First-principles data

According to HSE06+D3, Te4As3PI4 (P3m1, No. 156) has a volume of the conventional unit cell (12 atoms) of 373.2 Å³.
According to r2SCAN, LiMnOsO6 (C2) has a volume of the conventional unit cell (Z = 2) of 209.9 Å³.
At the PBEsol level, zinc tin diphosphide (R3m, No. 160) shows a volume of the conventional unit cell (hexagonal axes) of 267.3 Å³ and a number of atoms in the cell of 12.
According to r2SCAN, Ba2CuIrN2 (P42/mnm) has a volume of the conventional unit cell of 240.0 Å³ and a number of formula units Z of 2.
At the HSE12 level, ZnAg2Se4 (I4_1/a, No. 88) shows a volume of the conventional unit cell of 609.7 Å³ and a number of formula units Z of 4.
According to r2SCAN+rVV10, CsNaLa2O4 (Pmc21) has a volume of the conventional unit cell (16 atoms) of 314.4 Å³.
According to r2SCAN, Pd2CaGe2 (I4/mmm, No. 139) has a volume of the conventional unit cell (Z = 2) of 187.5 Å³.
According to PBEsol, TlY (R-3m, No. 166) has a volume of the conventional unit cell (hexagonal axes, 6 atoms) of 156.1 Å³.
According to revPBE, Ni2In3 (P-3m1) has a volume of the conventional unit cell (Z = 1) of 93.92 Å³.
At the PBE0-1/3 level, SnPbSSe (R3m, No. 160) shows a volume of the conventional unit cell (hexagonal axes, 24 atoms) of 644.7 Å³ and a volume per atom of 26.86 Å³.
According to PET-MAD-S 1.6 (machine-learned potential), K2PbSnF6 (P4/mmm) has a volume of the conventional unit cell (Z = 1) of 210.3 Å³.
According to PBEsol, TiHf3CN3 (P3m1, No. 156) has a volume of the conventional unit cell (8 atoms) of 89.11 Å³ and a volume per atom of 11.14 Å³.